r²SCAN gives Ag3F8 (space group #14) (at T = 300 K) a median speed (heat carriers along the worst direction) of 0.95 km/s and a median lifetime (heat carriers along the worst direction) of 4.5 ps.
r2SCAN+rVV10 predicts that SbAsP2 (space group #8) (at T = 600 K) has a median speed (heat carriers along the worst direction) of 1.4 km/s and a median lifetime (heat carriers along the worst direction) of 20 ps.